Calculated properties

1. monoclinic MnCu$_2$Na$_2$Se$_4$ in C2/m: DFT (r2SCAN) energy above the convex hull 18 meV/atom, atomisation energy per atom 3.33 eV atom⁻¹, DOS at E$_F$ 0.51 per eV per atom, band value of the electronic specific heat coefficient 10.89 mJ/(mol K²), theoretical density 4.96 g/cm³